Computed values

V$_2$FeSe$_5$ (Cmcm, No. 63)
functional: r2SCAN+rVV10
ΔE$_{hull}$: 59 meV atom⁻¹
cohesion energy: 4.24 eV atom⁻¹
N(E$_F$): 0.39 per eV per atom
bare electronic specific heat coefficient γ: 7.36 mJ/(mol K²)
crystal density: 5.45 g cm⁻³

Rh$_2$Mn$_2$O$_7$ (Fd-3m, No. 227)
functional: r2SCAN+U
ΔE$_{hull}$: 152 meV atom⁻¹
N(E$_F$): 0.46 per eV per atom
bare electronic specific heat coefficient γ: 11.9 mJ/(mol K²)
crystal density: 6.12 g cm⁻³

YLa$_3$Sb$_4$ (Cmmm, No. 65)
functional: r2SCAN+rVV10
ΔE$_{hull}$: 12 meV atom⁻¹
cohesion energy: 5.01 eV atom⁻¹
N(E$_F$): 0.09 per eV per atom
bare electronic specific heat coefficient γ: 1.68 mJ/(mol K²)
crystal density: 6.15 g cm⁻³
heat of formation with spin-orbit effects included: -1.483 eV atom⁻¹

amorphous Al65Ti19Sr16 oxide
functional: r2SCAN+rVV10
remark: a learned potential made the glass
S$_{vib}$ at T = 300 K: 1.94 k_B per atom
energy of zero-point motion: 82.4 meV atom⁻¹